Simulation summary

Formula & Space group & System & Theory & Electron work function [eV] \\
\hline
Zr$_{2}$Ta$_{3}$Ir(0001) surface & P6$_{3}$/mmc & top layer Ir, then Zr & r2SCAN meta-GGA & 3.60 \\
FeCo2B & Pnma & (110) surface, ending in CoB over FeCo & r2SCAN meta-GGA & 4.87 \\